Simulation summary

compound; symmetry; theory; result
Fe3Ir5B2; P4/mbm; r2SCAN; "unit cell volume 250.2 Å³; number of atoms in the cell 20"
Hf3PdCu2Zn3; P-62m; PBEsol; "unit-cell volume 141.1 Å³; number of atoms in the cell 9; volume per atom 15.68 Å³"
Ca8AsP3Br4; R-3m; r²SCAN+rVV10; "conventional cell volume (hexagonal axes, Z = 3) 1294 Å³; volume per atom 26.95 Å³"
CuS2; Pnnm; r2SCAN; "unit-cell volume 98.28 Å³; number of atoms in the cell 6"
Ni2AlB2; P2/m; r2SCAN; "unit-cell volume 45.67 Å³; number of formula units Z 1"
ordered Mg0.25Hg0.75Te; P-43m; RPBE; "cell volume 293.2 Å³; number of atoms in the cell 8"
NbO(AsO4); P4/n; r²SCANh; "volume of the unit cell (Z = 2) 175.4 Å³; volume per atom 12.53 Å³"
LSAO; I4mm; r²SCAN+rVV10; "volume of the unit cell 176.1 Å³; number of formula units Z 2"
InZr7N8; Fm-3m; r2SCAN; cell volume (64 atoms) 777.6 Å³
ZrMnFe; Amm2; r2SCAN; cell volume (24 atoms) 375.1 Å³
La6MoO12; R-3; r2SCAN; "cell volume (hexagonal axes, Z = 3) 912.0 Å³; volume per atom 16.00 Å³"
ZrAu2; I4/mmm; PBEsol; "unit cell volume (6 atoms) 109.6 Å³; volume per atom 18.26 Å³"
Tm2Co3B6; Cmmm; PBE; volume of the unit cell (22 atoms) 224.4 Å³
Hf4ZrIn; C2/m; r2SCAN; "volume of the unit cell 266.3 Å³; number of atoms in the cell 12; volume per atom 22.19 Å³"
AlNi2Cu2; R-3m; revPBE; cell volume V (hexagonal axes, Z = 3) 183.2 Å³
Mn2IrSi; F-43m; PBEsol; "cell volume 191.3 Å³; number of formula units Z 4"